Simulation summary

Within r²SCAN, orthorhombic Ca₂MnAlS₅ [Cmc2₁] is found to have a distance between the nearest aluminum and sulfur atoms of 2.21 angstrom, a distance between the nearest manganese and sulfur atoms of 2.43 angstrom and a distance between the nearest calcium and sulfur atoms of 2.74 angstrom.
tetragonal CePdIn₅ [P4/mmm] was studied in r²SCAN, where its distance between the nearest palladium and indium atoms equals 2.80 angstrom, its closest In–In contact distance equals 3.00 angstrom and its distance between the nearest cerium and indium atoms equals 3.27 angstrom.
monoclinic Li₂BaGeTeSe₃ [Cm] was studied in r2SCAN+rVV10, where its distance between the nearest germanium and selenium atoms equals 2.36 angstrom, its distance between the nearest germanium and tellurium atoms equals 2.57 angstrom, its distance between the nearest lithium and selenium atoms equals 2.57 angstrom and its distance between the nearest barium and selenium atoms equals 3.34 angstrom.
tetragonal La₂Mn₃IrSi₄ [P4̄m2] was studied in r²SCAN, where its distance between the nearest iridium and silicon atoms equals 2.45 angstrom, its distance between the nearest manganese and silicon atoms equals 2.45 angstrom and its distance between the nearest lanthanum and silicon atoms equals 3.20 angstrom.
Within r²SCAN, Ca2Pt7AlP3 [I-4m2] is found to have a distance between the nearest platinum and phosphorus atoms of 2.28 angstrom, a distance between the nearest platinum and aluminum atoms of 2.78 angstrom, a closest Pt–Pt contact distance of 2.78 angstrom and a distance between the nearest calcium and phosphorus atoms of 3.02 angstrom.
Within r2SCAN+U+rVV10, tetragonal Cs₂MoSCl₅ [I4mm] is found to have a distance between the nearest molybdenum and sulfur atoms of 2.15 angstrom, a distance between the nearest molybdenum and chlorine atoms of 2.43 angstrom and a distance between the nearest cesium and chlorine atoms of 3.56 angstrom.
Within r²SCAN, B19 NbPt is found to have a closest Nb–Nb contact distance of 2.78 angstrom and a closest Pt–Pt contact distance of 2.78 angstrom.
Within r²SCAN, Ti2FePdCu2Al2 [P-4m2] is found to have a distance between the nearest copper and aluminum atoms of 2.58 angstrom, a distance between the nearest iron and aluminum atoms of 2.58 angstrom, a distance between the nearest titanium and copper atoms of 2.58 angstrom, a distance between the nearest titanium and iron atoms of 2.58 angstrom and a distance between the nearest palladium and aluminum atoms of 2.64 angstrom.